formula, symmetry, theory, ⟨V_Bader⟩(Sr) [Å³], ⟨V_Bader⟩(Al) [Å³], ⟨V_Bader⟩(P) [Å³]
SrAlP, Pnma, r²SCAN, 19.4, 18.1, 36.4